Computed values

Task: estimate the r2SCAN meta-GGA result for La2MgSn9 (space group P4/mmm, No. 123).
Answer: volume-specific absorption cross-section σ_abs/V of a small sphere in H₂O (400–700 nm) 11 μm²/μm³ and volume-specific absorption cross-section σ_abs/V of a small sphere in H₂O (700–1350 nm) 2.0 μm²/μm³

Q: What does r2SCAN meta-GGA give for Sc4NiB14 (space group P4/mnc, No. 128)?
A: The volume-specific absorption cross-section σ_abs/V of a small sphere in H₂O (400–700 nm) is 17 μm²/μm³ and the volume-specific absorption cross-section σ_abs/V of a small sphere in H₂O (700–1350 nm) is 7.3 μm²/μm³.

Task: estimate the r2SCAN meta-GGA result for Sc4MgZn5 (space group P4/mmm, No. 123).
Answer: volume-specific absorption cross-section σ_abs/V of a small sphere in H₂O (400–700 nm) 18 μm²/μm³ and volume-specific absorption cross-section σ_abs/V of a small sphere in H₂O (700–1350 nm) 5.7 μm²/μm³

Task: estimate the r2SCAN meta-GGA result for LaRuIrGa2 (space group I-4m2, No. 119).
Answer: volume-specific absorption cross-section σ_abs/V of a small sphere in H₂O (400–700 nm) 17 μm²/μm³ and volume-specific absorption cross-section σ_abs/V of a small sphere in H₂O (700–1350 nm) 4.8 μm²/μm³

Task: estimate the r2SCAN meta-GGA result for LaPd2PtGe (space group I4mm, No. 107).
Answer: volume-specific absorption cross-section σ_abs/V of a small sphere in H₂O (400–700 nm) 16 μm²/μm³ and volume-specific absorption cross-section σ_abs/V of a small sphere in H₂O (700–1350 nm) 6.1 μm²/μm³

Task: estimate the r2SCAN meta-GGA result for YbTi2Al20 (space group Fd-3m, No. 227).
Answer: volume-specific absorption cross-section σ_abs/V of a small sphere in H₂O (400–700 nm) 9.3 μm²/μm³ and volume-specific absorption cross-section σ_abs/V of a small sphere in H₂O (700–1350 nm) 2.3 μm²/μm³

Task: estimate the r2SCAN meta-GGA result for AuSn5As4 (space group I4/mmm, No. 139).
Answer: volume-specific absorption cross-section σ_abs/V of a small sphere in H₂O (400–700 nm) 7.5 μm²/μm³ and volume-specific absorption cross-section σ_abs/V of a small sphere in H₂O (700–1350 nm) 2.5 μm²/μm³

Task: estimate the r2SCAN meta-GGA result for GaGe2Si (space group I-42d).
Answer: volume-specific absorption cross-section σ_abs/V of a small sphere in H₂O (400–700 nm) 13 μm²/μm³ and volume-specific absorption cross-section σ_abs/V of a small sphere in H₂O (700–1350 nm) 14 μm²/μm³